Simulation summary

With DFT-r2SCAN, we obtain for BaSrAg2Se2F2 in P4mm a strongest IR peak position of 210 1/cm, a highest infrared intensity among the vibrational modes of 593 km/mol, a total infrared intensity of 1880 km/mol and a highest polar LO phonon frequency of 351 1/cm.